[DFT (r2SCAN)] Cu2HgSiTeS3 (space group Cm, #8): volume per atom = 21 A^3/atom